Within vdW-DF-cx, TaRuO4 in P21/c (remark: another spin order may be lower) is found to have a total magnetic moment of 0.82 μB/formula unit.
magnesium vanadium oxide (Mg2V3O8) in P6_3mc, hexagonal was studied in HISS, where its net moment per formula unit equals 3.00 μB.
Within r2SCAN, Lu3(BO3)(CO3)3 in R-3c, rhombohedral is found to have a total magnetic moment of 0.00 μB per formula unit.
Within PBE+U, KCr4F13 in I-4 is found to have a magnetic moment of 0.00 μB/formula unit.
titanium selenide (Ti3Se4) in P6_3/m, hexagonal was studied in r2SCAN, where its net moment per formula unit equals 0.05 μB.
Within r2SCAN, magnesium titanium oxide (Mg2Ti3O8) in P6_3mc, hexagonal is found to have a net magnetic moment of 0.00 μB per formula unit.
Within r2SCAN, strontium zinc vanadium oxide (Sr3ZnV2O9) in P-3m1, trigonal is found to have a magnetic moment of 0.01 μB/formula unit.
Te4S in C2, monoclinic was studied in r2SCAN+rVV10, where its net moment per formula unit equals 0.00 μB.